Calculated properties

C4H14CdCl4N2 (P21/c) / r2SCAN+rVV10 / first-neighbor distance r(N–H) 1.03 Å / first-neighbor distance r(H–C) 1.09 Å / first-neighbor distance r(H–Cl) 2.15 Å / first-neighbor distance r(Cd–Cl) 2.52 Å
cubic Sr2NiTeO6 (Fm-3m) / r2SCAN+U / first-neighbor distance r(Te–O) 1.91 Å / first-neighbor distance r(Ni–O) 2.05 Å / first-neighbor distance r(Sr–O) 2.80 Å